Within DFT-r2SCAN, CsLiCN2 (P2/c) is found to have an energy above hull of 51 meV/atom, a cohesive energy of 4.50 eV/atom and a density of 3.70 g/cm³.
Within DFT-r2SCAN, SiO2 (C2221) is found to have an energy above hull of 9 meV/atom, a cohesive energy of 6.46 eV/atom and a density of 2.23 g/cm³. In the lab, it shows a density of 2.26 g/cm³ (α-tridymite). In the lab, SiO2 (α-tridymite) shows a cohesive energy of 6.3675 eV per atom (0 K).
Within DFT-r2SCAN, Gd3AmS6 (P21/m) is found to have an energy above hull of 26 meV/atom, a cohesive energy of 5.45 eV/atom, a density of 6.23 g/cm³ and a formation energy with spin-orbit coupling of -2.256 eV/atom.
Within r2SCAN+rVV10, Na2TiI6 (P21/c) is found to have an energy above hull of 27 meV/atom, a cohesive energy of 2.86 eV/atom, a density of 4.58 g/cm³ and a formation energy with spin-orbit coupling of -1.083 eV/atom.
Na6PuO6 (R-3) was studied in r2SCAN+U, where its energy above hull equals 8 meV/atom and its density equals 4.42 g/cm³.
Within r2SCAN+rVV10, H3PO3 (Pna21) is found to have an energy above hull of 6 meV/atom, a cohesive energy of 4.13 eV/atom and a density of 1.96 g/cm³.
Within DFT-r2SCAN, Mg2ZnSnF8 (Cmmm) is found to have an energy above hull of 103 meV/atom, a cohesive energy of 4.33 eV/atom, a density of 4.13 g/cm³ and a formation energy with spin-orbit coupling of -3.061 eV/atom.
Within DFT-r2SCAN, CeRhSb (F-43m) is found to have an energy above hull of 29 meV/atom, a cohesive energy of 5.04 eV/atom, a density of 8.45 g/cm³ and a formation energy with spin-orbit coupling of -1.064 eV/atom.
CuZn3W4O16 (P2) was studied in DFT-r2SCAN, where its energy above hull equals 7 meV/atom, its cohesive energy equals 5.62 eV/atom, its density equals 7.91 g/cm³, its formation energy with spin-orbit coupling equals -2.039 eV/atom and its cohesive energy with spin-orbit coupling equals 5.55 eV/atom.
Within r2SCAN+rVV10, (NH4)2C6O8N6 (C2/m) is found to have an energy above hull of 527 meV/atom, a cohesive energy of 4.43 eV/atom and a density of 1.94 g/cm³.
MgTa2Rh3Sb3 (Cc) was studied in DFT-r2SCAN, where its energy above hull equals 0.0 meV/atom, its cohesive energy equals 5.28 eV/atom, its density equals 9.96 g/cm³ and its formation energy with spin-orbit coupling equals -0.656 eV/atom.
Within DFT-r2SCAN, YRuH5 (Immm) is found to have an energy above hull of 41 meV/atom, a cohesive energy of 3.59 eV/atom and a density of 5.37 g/cm³.
Within r2SCAN+U, Li2V3SbO8 (R-3m) is found to have an energy above hull of 10 meV/atom, a density of 4.55 g/cm³ and a formation energy with spin-orbit coupling of -2.317 eV/atom.
Within DFT-r2SCAN, RbP4N7 (Pnma) is found to have an energy above hull of 0.0 meV/atom, a cohesive energy of 4.63 eV/atom and a density of 3.56 g/cm³.
Within DFT-r2SCAN, Ag(BF4)F (C2/c) is found to have an energy above hull of 9 meV/atom, a cohesive energy of 4.24 eV/atom and a density of 3.77 g/cm³.
fluorite CeO2 was studied in DFT-r2SCAN, where its energy above hull equals 0.0 meV/atom, its cohesive energy equals 6.94 eV/atom and its density equals 7.11 g/cm³. In experiments on it, the density is 7.3 g/cm³ (given as specific gravity).